DFT results

hexagonal Rh3Ni3MgP4 (P-6m2, #187)
functional: r2SCAN meta-GGA
interband ε2 at 0.5 eV: 40
interband ε2 at 0.75 eV: 40
interband ε2 at 1 eV: 38
interband ε2 at 1.25 eV: 31
interband ε2 at 1.5 eV: 25
interband ε2 at 2 eV: 17